Computed values

Ge5SiSn4 (space group R3m) was studied in GFN1-xTB (tight binding), where its mixing energy relative to Sn2Si3 and Sn2Ge3 in the R3m structure equals -48.97 meV per atom.